PET-OMAD-S (machine-learned potential) run on PbZrTe (No. 129) finished: frequency of the lowest Γ-point optical mode (negative values denote imaginary frequencies) = 58.59 cm⁻¹, directionally averaged linear coefficient of thermal expansion (CTE) at 300 K = 11.98 ×10⁻⁶ K⁻¹, basal-plane linear expansion coefficient α⊥ at 300 K = 12.49 ×10⁻⁶ K⁻¹, CTE ∥ c at 300 K = 10.96 ×10⁻⁶ K⁻¹, Gruneisen gamma at 300 K = 1.872, isobaric heat capacity Cp at T = 300 K = 74.28 J/(mol K)
PET-OMAD-S (machine-learned potential) run on Al₂CaBa₂As₄ (No. 12) finished: frequency of the lowest Γ-point optical mode (negative values denote imaginary frequencies) = 56.16 cm⁻¹, directionally averaged linear coefficient of thermal expansion (CTE) at 300 K = 16.37 ×10⁻⁶ K⁻¹, Gruneisen gamma at 300 K = 1.369, isobaric heat capacity Cp at T = 300 K = 216.18 J/(mol K), absolute entropy at 298.15 K = 330.84 J/(mol K)